Computed values

formula  symmetry  case  theory  calculated direct gap E<sub>g</sub>,dir [eV]
ilmenite-type zinc metasilicate  -  -  LDA  4.120
Ba2CaAl2As4  C2/m  -  HSE06  0.928
Ca2GeO4  Ama2  -  DD-RSH-CAM  6.895
Cd<sub>2</sub>PbS<sub>2</sub>Se  P1  on the lattice of Cd2HgS2Se  GLLB-SC  1.796
bismuth oxyselenide  I4/mmm  -0.5% uniaxial strain along [100]  r2SCAN+D3(BJ)  1.851
NaLiGa<sub>2</sub>Se<sub>4</sub>  I-4  -  HSE06  3.026
Rb<sub>2</sub>H<sub>2</sub>S  C2/c  on the lattice of K2H2S  r2SCAN  4.068
Pb<sub>4</sub>Cd<sub>2</sub>O<sub>4</sub>BrCl<sub>3</sub>  P1  -  LDA  2.364
Ca<sub>3</sub>SSe<sub>2</sub>  P-3m1  at 1 GPa  DD-RSH-CAM  4.509
Rb2ZnCl4  I4/mmm  on the lattice of Rb2CdCl4  HSE06  5.027
rhombohedral boron monosulfide  -  -  HSE06  4.313
BaPb3Se4  Cmmm  on the lattice of SrPb3Se4  DD-RSH-CAM+SOC  0.437